Calculated properties

compound, symmetry, case, functional, result
C9H12N2O4, Cc, -, r2SCAN+rVV10, mh* (2° from c) 7.2 mₑ; mh at 2° to the (100) plane normal 19 mₑ; hole effective mass along the b axis 24 mₑ
rhombohedral Sb₂Se₂Te, #166, +1.5% shear deformation between [112̄0] and [0001], r2SCAN+D3(BJ), lowest zone-centre optic mode frequency (negative when imaginary) 46.76 cm-1
orthorhombic BaCuIn₄, #63, -, r2SCAN, 11 component of the elastic stiffness tensor in Voigt notation 81.5 GPa; 12 component of the elastic stiffness tensor in Voigt notation 28.5 GPa; 13 component of the elastic stiffness tensor in Voigt notation 40.3 GPa; 22 component of the elastic stiffness tensor in Voigt notation 81.1 GPa; 23 component of the elastic stiffness tensor in Voigt notation 19.5 GPa; 33 component of the elastic stiffness tensor in Voigt notation 79.7 GPa
Sr3Te2O9, P63/mmc, -, r2SCAN + spin-orbit coupling, valence-band spin splitting 0.00 meV; valence-band spin-splitting constant 0.00 eV Å; spin-splitting energy ΔE (CB) 0.00 meV; conduction-band spin-splitting coefficient α 0.00 eV Å
orthorhombic C₁₁H₁₂Au₂Cl₈N₂, #46, -, r2SCAN+rVV10, electric field gradient (EFG) Vzz at nitrogen nuclei -2.91 ×10²¹ V/m²; ηQ(N) 0.41; N NQCC (absolute value) 1.44 MHz; highest ν_NQR(N) 1.22 MHz
hexagonal La₂Pd₂SbP, #187, -, r2SCAN, number of 5s electrons per antimony atom in filled states 1.4; EF-referenced center of mass of the occupied Sb 5s partial DOS -10.18 eV; number of 5p electrons per antimony atom in filled states 3.7; EF-referenced center of mass of the occupied Sb 5p partial DOS -3.18 eV; number of 3p electrons per phosphorus atom in filled states 3.8; EF-referenced center of mass of the occupied P 3p partial DOS -3.44 eV
monoclinic AuPCl, #12, spin polarisation off, r2SCAN+rVV10, calculated Eg^dir 1.89 eV
Nb2MoO8, P1, -, r2SCAN, E_above_hull 14 meV atom⁻¹; energy of cohesion 6.33 eV per atom; D_calc 4.39 g/cm3
V3W4Cr, P4/mmm, -, r2SCAN, imaginary part of the dielectric constant due to interband transitions at 3 eV 21; imaginary part of the dielectric constant due to interband transitions at 5 eV 24
orthorhombic Sc₂AlN₃, #63, -, r2SCAN, heat of formation -1.82 eV per atom
tetragonal TiZrSn₂As₂, #99, constrained to the TiZrSn₂Sb₂ lattice, LDA, calculated band gap 0.00 eV
tetragonal GaMoSbO₆, #102, antimony-121 Mössbauer spectra, r2SCAN, Sb isomer shift relative to InSb 7.15 mm/s; antimony nuclear quadrupole coupling e²Qq -2.13 mm/s; electric field gradient (EFG) Vzz at antimony nuclei 4.85 ×10²¹ V/m²; ηQ(Sb) 0.34
triclinic Ba₄AsP₁₁, #1, -, HSE06, average distance from As to its 2 nearest neighbors 2.311 Å
tetragonal SrAg₂Al₂, #139, -, r2SCAN, average Bader charge of Sr 1.40 e; average Bader charge of Ag -1.24 e; average Bader charge of Al 0.54 e
tetragonal HfPd₂Au, #139, -, HSE06, heat of formation -0.87 eV per atom
monoclinic Ga₂S₃, -, Ga 2p3/2, HSE06, BE relative to the VBM 1113.85 eV